Calculated properties

compound	theory	remark	vibrational entropy at 300 K [k_B per atom]	zero-point energy [meV/atom]
amorphous GeTeSe (atomic ratio Ge:Te:Se = 36:28:36)	r2SCAN+rVV10	a learned potential made the glass	5.11	25.0
FeSiB glass (atomic ratio Fe:Si:B = 62:10:28)	r2SCAN	a learned potential made the glass	2.65	56.4